[r2SCAN+rVV10] Rb4HgP2S8 (P-1): ΔE(VB1–VB2) = 0.05 eV
[r2SCAN+rVV10] C28H30N4NiO8 (P-1): magnetization = 0.035 T
[r2SCAN+D4] Ga2Al2PAs3 (Fmm2), +1.5% biaxial strain in the (001) plane, other dimensions held: minimum optical phonon frequency ω_min at the Γ point (imaginary modes negative) = 99.17 1/cm, direction-averaged optical dielectric constant = 9.492, long-wavelength index of refraction (isotropic average) = 3.081
[r2SCAN shifted to the HSE06 gap] RbRhF6 (R-3): long-wavelength index of refraction = 1.76, electronic contribution to the dielectric constant = 3.12, optical constant n at 589 nm = 2.61, birefringence Δn at long wavelengths = 0.084, birefringence at 589 nm = 1.869, lowest photon energy with direct absorption coefficient α_dir ≥ 1 μm⁻¹ = 2.09 eV
[r2SCAN+rVV10] 1L-TiNBr/1L-InSe: E_b = 10.6 meV/Å^2, interlayer separation = 3.54 angstrom, interface dipole potential step = -0.0208 eV
[G0W0 from r2SCAN] Sn3GeS8 (P-3m1): bandgap calculated with G0W0 = 2.24 eV
[r2SCAN+rVV10] amorphous (HfO2)0.788(Al2O3)0.212 (remark: a learned potential made the glass): Cahill-Pohl minimum thermal conductivity at room temperature = 1.0 W/m-K, Cahill minimum lattice thermal conductivity κ_min at high temperature = 1.2 W/m-K, speed of sound (longitudinal) = 5.14 km s⁻¹, transverse speed of sound = 2.81 km s⁻¹
[r2SCAN+rVV10] amorphous Si60B11N21H8 (at.%, density 2.279 g/cm³) (remark: a learned potential made the glass; the alloy has partly unmixed): harmonic c_V at 100 K = 0.270 J/g·K, harmonic c_V at 150 K = 0.442 J/g·K, harmonic c_V at 200 K = 0.581 J/g·K, harmonic c_V at 250 K = 0.689 J/g·K, harmonic c_V at room temperature = 0.773 J/g·K, harmonic c_V at 400 K = 0.890 J/g·K
[r2SCAN+D3(BJ)] C10H6Se2 (P-1): hole effective mass m_h* harmonically averaged over directions = 2.149 m0
[r2SCAN+SOC] GaBNP (Pmc21): cell volume per atom = 11.8 Å³/atom
[r2SCAN+D4] TbHg2 (P6/mmm): heat of formation = -0.53 eV/atom
[r²SCAN] NaCeMnS3 (Pnma): net magnetization = 0.00 μB/atom